Ge4 Pd1 Pt1 (P4/mmm, No. 123), same cell size and shape as PtPdSn4 by DFT (PBEsol) -> lowest optical-branch frequency at the BZ center (negative for an imaginary mode) 38.43 cm-1